Computed values

rev-vdW-DF2 run on Y4AsBiSb2 in Cmmm, no. 65 (remark: doubtful: it includes the strain energy of another functional's geometry) finished: mixing enthalpy with respect to Cmmm Y4AsSb3 and Cmmm Y4AsBi3 = -7.099 meV/atom